{"formula": "BiMgVO5", "sg": "P21/c", "xc": "r²SCAN", "elastic stiffness constant C11 [GPa]": 126, "elastic stiffness constant C12 [GPa]": 43.8, "elastic stiffness constant C13 [GPa]": 48.5, "elastic stiffness constant C22 [GPa]": 160, "elastic stiffness constant C23 [GPa]": 60.1, "elastic stiffness constant C33 [GPa]": 128}
{"formula": "Cu4Ga (121)", "sg": "#87", "xc": "r²SCAN", "surface energy σ [J/m^2]": 1.33}